| Compound | Symmetry | Theory | Result |
|---|---|---|---|
| CsHgTl3 | I4mm | r2SCAN | cell volume (Z = 2) 361.1 Å³ |
| Al6Se5S | P3m1, no. 156 | HSE06+D3 | conventional cell volume 296.6 Å³; number of atoms in the cell 12 |
| PtRbCsH2 | R3m, no. 160 | LDA | cell volume (hexagonal axes, Z = 3) 408.1 Å³ |
| AuYSrSe3 | Pnma, no. 62 | r²SCAN+rVV10 | unit cell volume (24 atoms) 600.7 Å³; volume per atom 25.03 Å³ |
| Hf2PtS5 | C2/m, no. 12 | r²SCAN+rVV10 | unit cell volume (Z = 4) 691.5 Å³ |
| AlSbO3 | P4/nmm | r²SCAN+rVV10 | unit cell volume 120.1 Å³; number of atoms in the cell 10 |
| GaInAs2 | P3m1, no. 156 | r2SCAN | unit cell volume 102.4 Å³; number of formula units Z 1 |
| InGaAl2Se6 | Cm | PET-OMAD-S+D3(BJ) (machine-learned potential) | unit cell volume 458.5 Å³; number of atoms in the cell 20 |
| InYSeS2 | Cm, no. 8 | PET-MAD-S 1.6+D3(BJ) (machine-learned potential) | volume of the conventional unit cell (10 atoms) 265.0 Å³ |
| Ta3Pt | Pm-3n | PBEsol | unit cell volume (8 atoms) 135.5 Å³; volume per atom 16.93 Å³ |
| ZnBeSe2 | P-4m2, no. 115 | PBEsol | unit-cell volume 78.22 Å³; number of formula units Z 1 |
| Pt2Mo-type Ni2V | Immm, no. 71 | r²SCAN+rVV10 | volume of the conventional unit cell (6 atoms) 66.00 Å³ |
| Hf3N4 | C2/m | r2SCAN | cell volume (14 atoms) 183.8 Å³; volume per atom 13.13 Å³ |
| Al8Mo3 | C2/m, no. 12 | PET-MAD-S 1.6 (machine-learned potential) | conventional cell volume 328.6 Å³; number of formula units Z 2; volume per atom 14.94 Å³ |
| PdPt2CaSr3 | R3m, no. 160 | vdW-DF-C09 | unit cell volume (hexagonal axes) 542.5 Å³; number of formula units Z 3 |
| TaNb2 | C2/m, no. 12 | SevenNet-l3i5 (machine-learned potential) | conventional cell volume (Z = 2) 109.8 Å³ |